DFT results

A (01$\bar{1}$2)-oriented surface of Ag1 Ga2 Sc3 (P$\bar{3}$m1) was studied in r2SCAN, where its E$_{vac}$ − E$_F$ equals 3.39 eV.

Within r2SCAN, Al8 Cu3 Y3 (Immm) is found to have a L* (CIELAB colour) of 80, a colour parameter a* of 1, a b* (CIELAB color) of 0.00 and a C* of 1.